DFT results

compound  theory  result
R-3 CaSnF6(01-12) on Pnna BiTaO4(100), fit 2  r2SCAN+rVV10  shortest interatomic distance across the interface 2.19 Å
I4/mcm Co2B(101) on P213 RuSi(110)  r2SCAN+rVV10  shortest interatomic distance across the interface 2.15 Å; dipole-induced potential shift at the interface -0.64 eV
P6₃/mmc Hf (0001) on P6₃/mmc Sc₂O₂S (0001)  r2SCAN+rVV10  shortest interatomic distance across the interface 2.14 Å; dipole-induced potential shift at the interface 1.58 eV
I4₁/a CaMoO₄ (001) on Fd3̄m C (110), fit 3  r2SCAN+rVV10  shortest interatomic distance across the interface 1.39 Å
P4₂/mnm TaO₂ (100) on F4̄3m BN (110)  r2SCAN+rVV10  shortest interatomic distance across the interface 1.48 Å; dipole-induced potential shift at the interface -1.06 eV
Fm3̄m Co₂MnAl (100) on Pnma AlO₂H (100)  r2SCAN+rVV10  shortest interatomic distance across the interface 2.12 Å; dipole-induced potential shift at the interface 1.53 eV
Fm3̄m Cs₂GeF₆ (111) on F4̄3m SiC (111)A, fit 2  r2SCAN+rVV10  shortest interatomic distance across the interface 2.45 Å
Pnma Ru₄Si₃ (001) on R3̄m NaScO₂ (101̄4)  r2SCAN+rVV10  shortest interatomic distance across the interface 1.72 Å; dipole-induced potential shift at the interface 2.26 eV
P63/mmc InSe(0001) on Fd-3m Si(111), fit 2  r2SCAN+rVV10  shortest interatomic distance across the interface 2.39 Å
Cmcm NiB(110) on Pnma YScO3(001)  r2SCAN+rVV10  shortest interatomic distance across the interface 1.88 Å; dipole-induced potential shift at the interface 0.05 eV
P3121 IrGe4(0001) on P-3m1 Hf2N2S(0001)  r2SCAN+rVV10  shortest interatomic distance across the interface 1.95 Å
P-31m Ta2N(10-10) on Ia-3 In2O3(100)  r2SCAN+rVV10  shortest interatomic distance across the interface 1.96 Å
P2₁3 PtAl (100) on I4̄3d Sc₄C₃ (100)  r2SCAN+rVV10  shortest interatomic distance across the interface 2.04 Å
P6/mmm YSi₂ (101̄0) on Cmce Bi₂TeO₆ (111)  r2SCAN+rVV10  shortest interatomic distance across the interface 1.64 Å; dipole-induced potential shift at the interface 0.85 eV
I4̄3d Sc₄C₃ (100) on P4̄2₁m BaS₃ (001)  r2SCAN+rVV10  shortest interatomic distance across the interface 1.71 Å
P6₃/mmc InGaO₃ (0001) on I4̄2d SiO₂ (110)  r2SCAN+rVV10  shortest interatomic distance across the interface 1.60 Å